Simulation summary

According to r²SCAN+rVV10, NaAg2SnCl8 (space group P2/m) has an electron effective mass m* of 4.90 m0.
At the r²SCAN+rVV10 level, a film of TiN(001) on ZrO2(101) (tetragonal zirconia type) shows a separation between the metal and substrate slabs of 1.91 Å.
At the r2SCAN level, N3 Nb1 Sr2 (space group No. 15) shows a thermal expansion coefficient along the a axis at 300 K of 3.8 10⁻⁶/K, a thermal expansion coefficient along the b axis at 300 K of 12.2 10⁻⁶/K and a lattice thermal expansion coefficient (1/c)(dc/dT) at 300 K of 12.6 10⁻⁶/K.
According to MACE-MPA-0 (machine-learned potential), Ag2 In4 La1 Pd1 (space group No. 166) has a polycrystalline shear modulus in the Voigt-Reuss-Hill approximation of 15.98 GPa, an aggregate Young's modulus Y (VRH) of 44.11 GPa, a C11 of 98.01 GPa, a C12 of 53.17 GPa, a C13 of 43.07 GPa and a C33 of 81.08 GPa.
According to PBEsol, C1 Mn1 Ta1 (space group No. 189) has a ΔH_f of -0.34 eV per atom.
According to r²SCAN+rVV10, cubic Pt(100)/tetragonal Cu2CdSnS4(001) (remark: this method failed a lab check: work of separation) has a separation work of 1.86 J m-2.
According to r²SCAN+rVV10, alpha-uranyl dihydroxide has an effective mass of electrons in the layer plane of 3.0 m0, an electron DOS mass m_de of 7.5 m0, a CB effective density of states at 300 K of 5.2e+20 cm⁻³, a spacing of the two lowest CBs of 0.12 eV, a hole effective mass m_p* of 2.3 m0 and an effective hole mass in the layer plane of 1.8 m0.
At the r²SCAN+rVV10 level, the 2D heterostructure SnSe2/SiH (remark: unreliable, as it has next to no gap) shows an interlayer binding energy of 8.21 meV/Å², a separation between the two sheets of 2.71 Å and an interface dipole of 0.0860 eV.
At the r2SCAN level, Mg1 Ni8 (space group No. 139) (no spin) shows a N(E) within ~0.4 eV of E_F of 1.832 states/eV per atom.
According to r2SCAN, Al1 Ca2 Ni3 P4 (space group No. 115) has a λ_dip (reflectance) of 690 nm and a dip reflectance of 35 %.
According to r2SCAN, ordered VW1.5Mo1.5 (space group No. 71) has a ΔH_f of -0.07 eV per atom.
According to r2SCAN, Cu2In2SeS3 (space group C2) has a Cu-site V_zz of 1.79 ×10²¹ V/m², an EFG asymmetry parameter η at the Cu site of 0.08, a modulus of the copper nuclear quadrupole coupling e²Qq/h of 9.50 MHz, a highest nuclear quadrupole resonance frequency of copper of 4.75 MHz, an In-site V_zz of 0.64 ×10²¹ V/m² and an EFG asymmetry parameter η at the In site of 0.91.
At the r2SCAN level, Fe1 P1 Se1 (space group No. 14) shows a square root of the a-axis mean-square displacement of Se at 298 K of 0.056 Å, a b-axis RMS displacement of Se at 298 K of 0.053 Å and an rms vibrational amplitude of selenium in the c direction at 298 K of 0.053 Å.
According to r2SCAN, Ca2 Ge3 Ir4 Mg1 (space group No. 115) has an interband imaginary permittivity ε″ at 3 eV of 12 and an interband imaginary permittivity ε″ at 5 eV of 5.9.
According to r²SCAN+rVV10, a-Al0.64Si0.36O1.68 (remark: a learned potential made the glass) has a volumetric mass density of 2.82 g/cm³.
According to r²SCAN+rVV10, SrBi3O6 (space group R-3) has a magnetic moment of 0.10 Bohr magnetons per atom.